1. CuLaSe2 (P21/c, no. 14): r²SCAN mean longitudinal polar phonon 22 meV
2. SnMgAg2Se4 (I-42m, no. 121): r²SCAN+rVV10 and r²SCAN mean longitudinal polar phonon 27 meV
3. Zn2GeSe4 (I-4, no. 82): r²SCAN mean longitudinal polar phonon 27 meV
4. Ga3CuP2Se2 (P-4m2, no. 115): r²SCAN mean longitudinal polar phonon 37 meV
5. Ba2YGaS5 (P-1): r²SCAN+rVV10 and r²SCAN mean longitudinal polar phonon 31 meV